Calculated properties

sanguite (KCuCl3) / r2SCAN+rVV10 / vib. entropy (50 K) 27.5 J/(mol K) / vib. entropy (100 K) 73.5 J/(mol K) / vib. entropy (200 K) 142.5 J/(mol K) / vib. entropy (298 K) 188.0 J/(mol K) / vib. entropy (600 K) 272.5 J/(mol K) / vib. entropy (1000 K) 336.0 J/(mol K)
A15 V3Pd / PBEsol+DMFT / Sommerfeld coefficient γ 27.276 mJ/(mol K²)